Computed values

Formula; Space group; Theory; Result
Y₃CSb; #65; r²SCAN; "formation energy relative to the convex hull 43 meV per atom; cohesive energy per atom 5.29 eV atom⁻¹; D(E_F) 0.46 per eV per atom; band-structure Sommerfeld coefficient γ_band 5.45 mJ/(mol K²); density 5.62 g/cm3; formation energy E_f calculated with spin–orbit coupling (SOC) -0.790 eV atom⁻¹"
Zr3Ni2CuAl3; P-62m; r²SCAN; "formation energy relative to the convex hull 36 meV per atom; cohesive energy per atom 5.15 eV atom⁻¹; D(E_F) 0.46 per eV per atom; band-structure Sommerfeld coefficient γ_band 9.81 mJ/(mol K²); density 6.14 g/cm3"
Ba₆Te₅; #12; r²SCAN+rVV10; "formation energy relative to the convex hull 42 meV per atom; cohesive energy per atom 4.23 eV atom⁻¹; D(E_F) 0.47 per eV per atom; band-structure Sommerfeld coefficient γ_band 12.3 mJ/(mol K²); density 4.78 g/cm3; formation energy E_f calculated with spin–orbit coupling (SOC) -1.874 eV atom⁻¹"
Hf2Ga2Al3; C2/m; r²SCAN; "formation energy relative to the convex hull 42 meV per atom; cohesive energy per atom 4.61 eV atom⁻¹; D(E_F) 0.26 per eV per atom; band-structure Sommerfeld coefficient γ_band 4.27 mJ/(mol K²); density 8.02 g/cm3; formation energy E_f calculated with spin–orbit coupling (SOC) -0.436 eV atom⁻¹"
GaSb₂O₆; #136; r²SCAN; "formation energy relative to the convex hull 117 meV per atom; cohesive energy per atom 4.36 eV atom⁻¹; D(E_F) 0.18 per eV per atom; band-structure Sommerfeld coefficient γ_band 3.69 mJ/(mol K²); density 6.46 g/cm3; formation energy E_f calculated with spin–orbit coupling (SOC) -1.571 eV atom⁻¹"
BaMg2Ir2; I4/mmm; r²SCAN; "formation energy relative to the convex hull 72 meV per atom; cohesive energy per atom 4.22 eV atom⁻¹; D(E_F) 0.16 per eV per atom; band-structure Sommerfeld coefficient γ_band 1.90 mJ/(mol K²); density 8.56 g/cm3; formation energy E_f calculated with spin–orbit coupling (SOC) -0.255 eV atom⁻¹"
ZrSnSb; #129; r²SCAN; "formation energy relative to the convex hull 2 meV per atom; cohesive energy per atom 4.38 eV atom⁻¹; D(E_F) 0.37 per eV per atom; band-structure Sommerfeld coefficient γ_band 2.64 mJ/(mol K²); density 7.65 g/cm3; formation energy E_f calculated with spin–orbit coupling (SOC) -0.548 eV atom⁻¹"
Ca₂Au₂Sn₃; #12; r²SCAN; "formation energy relative to the convex hull 133 meV per atom; cohesive energy per atom 3.53 eV atom⁻¹; D(E_F) 0.47 per eV per atom; band-structure Sommerfeld coefficient γ_band 7.70 mJ/(mol K²); density 7.93 g/cm3; formation energy E_f calculated with spin–orbit coupling (SOC) -0.561 eV atom⁻¹"
Cs6VAs4; P63mc; r²SCAN+rVV10; "formation energy relative to the convex hull 13 meV per atom; cohesive energy per atom 2.58 eV atom⁻¹; D(E_F) 0.65 per eV per atom; band-structure Sommerfeld coefficient γ_band 16.7 mJ/(mol K²); density 4.24 g/cm3"
SrCa2Ag6; P6/mmm; r²SCAN; "formation energy relative to the convex hull 35 meV per atom; cohesive energy per atom 2.82 eV atom⁻¹; D(E_F) 0.35 per eV per atom; band-structure Sommerfeld coefficient γ_band 7.38 mJ/(mol K²); density 6.16 g/cm3"
NbRuSi; Pnma; r²SCAN; "formation energy relative to the convex hull 0.0 meV per atom; cohesive energy per atom 6.53 eV atom⁻¹; D(E_F) 0.69 per eV per atom; band-structure Sommerfeld coefficient γ_band 4.86 mJ/(mol K²); density 8.34 g/cm3"
ErCo₃Ga₂; #191; r²SCAN; "formation energy relative to the convex hull 34 meV per atom; D(E_F) 0.54 per eV per atom; band-structure Sommerfeld coefficient γ_band 7.62 mJ/(mol K²); density 9.20 g/cm3; total magnetic moment without the 4f contribution 0.00 μB per formula unit"